Calculations on corundum-type Rh₂O₃ with DFT-HSE06 yield a theoretical bandgap energy of 2.53 eV. When it is measured, the band gap is 1.4 eV (I).
With r²SCAN+rVV10, we obtain for the (010) surface of monoclinic Ga1 Ni4 Ta1 in C2/m (t_film = 3.9 Å) (remark: doubtful: it includes the strain energy of another functional's geometry) a surface energy σ of 2.98 J/m2.
With DFT-r2SCAN, we obtain for orthorhombic Co1 Fe1 Ir4 Mo2 in Pmmm (m/n superlattice, m = 1, n = 1) a mean nearest-neighbour (NN) distance of cobalt for a coordination number of 12 of 2.677 Å.
With r²SCAN0, we obtain for monoclinic Ba1 Cl1 F15 Pd7 in Pm a V/N of 15.2 Å³ per atom.
Calculations on Ni_Pd in monoclinic Ge1 Pd1 S2 Se1 in C2/m with r²SCAN+rVV10 with HSE06 band edges yield a full width at half maximum of the emission band at room temperature for electron capture at charge +1 of 0.23 eV.
With DFT-r2SCAN, we obtain for monoclinic F1 Ga1 O4 S1 in C2/c (at a temperature of 300 K) a median group velocity of heat-carrying phonons along the direction of lowest thermal conductivity of 2.0 km s⁻¹ and a median lifetime of phonons carrying heat along the worst-conducting direction of 4.9 ps.
With r²SCAN+rVV10, we obtain for trigonal C4 Hf3 Ta2 in P3̄m1 (partner: Cu(111)) a DFT (r2SCAN+rVV10) work of adhesion to the copper (111) surface of 2.71 J/m2.
Calculations on Ta_Y in YAG (Y₃Al₅O₁₂) in Ia3̄d with DD-RSH-CAM yield a zero-phonon transition energy for hole capture by the q = +1 defect of 4.41 eV, a Franck–Condon shift for hole capture at charge +1 of 1.07 eV, a ⟨ħω⟩ (h⁺ capture, initial q = +1) of 80 meV, a lower limit on the Huang–Rhys factor for hole capture by a center of charge +1 of 13.3, a crossing-point barrier for nonradiative multiphonon hole capture by the center in charge state +1 of 2.63 eV and a luminescence band maximum for radiative capture of a hole by the defect with charge +1 of 3.34 eV.
Calculations on orthorhombic I3 K4 O2 Rb3 in Immm with r²SCAN+rVV10 shifted to the HSE06 gap yield a zero-frequency electronic refractive index of 1.71, an electronic contribution to the dielectric constant of 2.94, an index of refraction n for 589 nm light of 1.79, an optical birefringence (λ → ∞) of 0.018, a Δn at 589 nm of 0.057 and a photon energy at which the direct absorption coefficient reaches 1 μm⁻¹ of 2.42 eV.
Calculations on monoclinic Br2 I2 Th1 in C2/m with r²SCAN+rVV10 yield a hole effective mass at 16 degrees from the crystallographic a direction of 0.89 m0, a mh* along b of 1.1 m0 and an effective mass of holes at 16° to the ab-plane normal of 7.6 m0.
Calculations on a neutral O vacancy in BiMnO3 in Pnma (site 8d at 0.21 0.55 0.67, O-rich) with r²SCAN+U yield a defect formation enthalpy ΔHf of 2.65 eV.
With DFT-HSE06, we obtain for V_Ge in orthorhombic Ge1 Se2 in Fdd2 (remark: further charges may be stable; From another starting structure this defect rearranged the whole cell, so a lower form exists, its energies are upper limits, and its levels may be wrong) an ε(2+/0) − Ev of 0.50 eV, an Ec − ε(2+/0) of 1.99 eV, an ε(0/2-) − Ev of 2.18 eV and an Ec − ε(0/2-) of 0.30 eV.